{"formula": "Ca2InGaS5", "sg": "Cmc21", "xc": "r2SCAN", "mean Bader basin volume (Ca) [Å³]": 13.9, "mean Bader basin volume (In) [Å³]": 15.2, "mean Bader basin volume (Ga) [Å³]": 11.8, "mean Bader basin volume (S) [Å³]": 28.0}
{"formula": "VCrIr3Ni3", "sg": "P-6m2", "xc": "MACE-MPA-0 (machine-learned potential)", "shear modulus (Hill average) [GPa]": 123.4, "Young's modulus (Hill average) [GPa]": 322.0, "elastic constant C11 [GPa]": 475.2, "elastic constant C12 [GPa]": 194.6, "elastic constant C13 [GPa]": 169.4, "elastic constant C33 [GPa]": 459.1}
{"formula": "Sr2Pd3Sn5", "sg": "Ibam", "xc": "r2SCAN", "resistivity times mean free path along worst axis [×10⁻¹⁶ Ω m²]": 27.4}
{"formula": "TlMo3Te3", "sg": "P63/m", "case": "n-type conduction", "xc": "HSE06 with spin–orbit coupling", "Seebeck coefficient at 300 K (doping 1e+18 per cm³) [μV/K]": 25, "Seebeck coefficient at 300 K (doping 1e+19 per cm³) [μV/K]": 22, "Seebeck coefficient at 300 K (doping 1e+20 per cm³) [μV/K]": -22, "Seebeck coefficient at 300 K (doping 1e+21 per cm³) [μV/K]": -24}
{"formula": "hexagonal Pd2Ge", "sg": "P-62m", "case": "calculated at 300 K", "xc": "r2SCAN", "cubic forces at classical thermal displacements percent of harmonic": 23, "four phonon percent of heat carrying phonons scattering": 18, "tunnelling percent of conductivity": 27}
{"formula": "Li8Fe4O11", "sg": "P1", "xc": "HSE06", "theoretical band gap [eV]": 2.17}
{"formula": "Ba2NdRuO6", "sg": "C2/m", "xc": "r2SCAN", "Curie Weiss temperature without 4f moments [K]": -218}
{"formula": "TaGa2Al3", "sg": "P-4m2", "xc": "PBEsol", "bulk modulus [GPa]": 103}